Computed values

BaSbAs (No. 38) by r2SCAN+rVV10 -> energy above the ground-state hull 9 meV/atom, atomization energy per atom 3.64 eV atom⁻¹, DOS at EF 0.28 per eV per atom, Sommerfeld parameter γ from the bare DOS at EF 1.98 mJ/(mol K²), crystallographic density Dx 5.76 g/cm³, formation enthalpy with spin-orbit coupling -0.952 eV atom⁻¹